3R-molybdenum diselenide, atomically thin sheet, 2-layer stack; PBE+D3(BJ); cleavage energy 0.58 J m-2
niobium tungsten selenide NbWSe₄ (space group Pmmn), atomically thin sheet, layer number N = 1; PBE+D3(BJ); cleavage energy 0.60 J m-2
cadmium chloride (CdCl₂) (space group R3̄m), atomically thin sheet, layer number N = 1; r2SCAN+D3(BJ); cleavage energy 0.19 J m-2
MoSSe (space group P3̄m1), atomically thin sheet, 2-layer stack; r2SCAN+D3(BJ); cleavage energy 0.46 J m-2
Hf₂S₃Se (space group Cm), atomically thin sheet, layer number N = 1; r2SCAN+D3(BJ); cleavage energy 0.32 J m-2
In₂TeSe (space group R3m), atomically thin sheet, layer number N = 1; PBE+D3(BJ); cleavage energy 0.31 J m-2
yttrium monochloride (YCl) (space group R3̄m), atomically thin sheet, 3-layer stack; rev-vdW-DF2; cleavage energy 0.23 J m-2
PtPBr (space group P3m1), sheet, 2 layers; DFT-LDA (remark: doubtful: it includes the strain energy of another functional's geometry); cleavage energy 0.17 J m-2
silicon carbide (SiC) (space group P6̄m2), atomically thin sheet, 2-layer stack; DFT-LDA; cleavage energy 0.29 J m-2
SnCuO2 (space group P4mm), sheet, 1 layer; PBE+D3(BJ) (remark: doubtful); cleavage energy 0.40 J m-2
zirconium hafnium tin telluride Zr₂HfSnTe₈ (space group P2/m), atomically thin sheet, 2-layer stack; PBE+D3(BJ); cleavage energy 0.51 J m-2
WSeTe (space group P3̄m1), atomically thin sheet, layer number N = 1; PBE+D3(BJ); cleavage energy 0.61 J m-2